Simulation summary

Compound	Symmetry	Functional	Result
yttrium zinc arsenide YZn3As3	Pnma	r2SCAN meta-GGA	unit cell volume 567.6 Å³; number of formula units Z 4; volume per atom 20.27 Å³
potassium titanium molybdenum oxide K2TiMoO6	P4/mmm	DFT (PBEsol)	unit cell volume (Z = 1) 119.1 Å³
titanium niobium carbide TiNb2C3	I41/amd	r2SCAN meta-GGA	unit cell volume (48 atoms) 523.2 Å³; volume per atom 10.90 Å³
tantalum iron germanide TaFeGe	Pnma	DFT (PBEsol)	unit cell volume (Z = 4) 164.9 Å³; volume per atom 13.74 Å³